{"compound": "In2Se3", "space_group": "Imm2", "method": "r2SCAN+rVV10 and r2SCAN", "largest squared electromechanical coupling factor for thickness-shear vibration [%]": 5.3, "max. e31,f (clamped film) [C m⁻²]": 0.25, "largest energy harvesting figure of merit e31,f²/ε [GPa]": 0.73}